At the r²SCAN+rVV10 level, La6As5 [#12] shows a C44 of 46.2 GPa, a C55 of 47.1 GPa, a C66 of 34.2 GPa, a C15 of -16.9 GPa, a C25 of 16.1 GPa and a C35 of 0.1 GPa.
According to r²SCAN+rVV10, C19H17N3 [#2] has a ΔE_hull of 216 meV atom⁻¹, a cohesion energy of 5.11 eV/atom and a ρ_calc of 1.34 g cm⁻³.
At the r2SCAN meta-GGA level, a-B13Co19Fe68 (remark: a learned potential made the glass; some cells are partly ordered; this method failed its lab check) shows a vibrational contribution to the thermal conductivity at 300 K of 0.94 W m⁻¹ K⁻¹.
According to a thermal average over PBEsol's bands (fitted to HSE06's, with spin-orbit coupling), AlN [F-43m] has a HSE06 hole conductivity mass m*_cond of 1.376 m_0.
At the r2SCAN meta-GGA level, TaFe3B2 [P6/mmm] shows a principal component of the electric field gradient at the boron site of -1.16 ×10²¹ V/m², a ηQ(B) of 0.00, a B quadrupolar coupling constant CQ (absolute value) of 1.14 MHz and a highest ν_NQR(B) of 0.571 MHz.
According to r²SCAN with HSE06 band edges, K(Ba) in dibarium titanate [#14] (4e Wyckoff site, (x, y, z) = (0.31, 0.16, 0.07)) has a photoluminescence linewidth at 300 K for recombination of a conduction-band electron with the defect in charge state 0 of 0.71 eV.
According to r2SCAN meta-GGA, SrIn2Ga2 [I4/mmm] has an ε2^inter(3 eV) of 21 and an ε2^inter(5 eV) of 4.4.
When Au2Se3 (amorphous) is measured, the density is 4.65 g/cm³. According to r²SCAN+rVV10, auric selenide [#43] has a ρ_calc of 7.44 g cm⁻³, a ΔE vs. competing phases of 204 meV atom⁻¹ and a cohesion energy of 3.01 eV/atom.
When CaTiO3 (perovskite) is measured, the band gap is 3.5 eV (approximate value). According to CAM-B3LYP, tetragonal CaTiO3 [I4/mcm] has a theoretical band gap Eg of 6.88 eV.
At the r²SCAN+rVV10 level, Au3LaSr (001) [#63] (film 4.6 angstroms in thickness) shows a work function of 3.52 eV.
According to evGW0@PBEsol, Ta2ScLaO8 [#5] ((100) plane strained biaxially by -2%) has a theoretical band gap Eg of 5.97 eV.
At the DFT (PBEsol) level, Co5Hf4Y [#123] (remark: doubtful: two programs disagree under PBEsol) shows a real refractive index (589 nm) of 3.218, a 589 nm extinction coefficient of 2.938, a real refractive index (193 nm) of 1.419 and a 193 nm extinction coefficient of 2.802.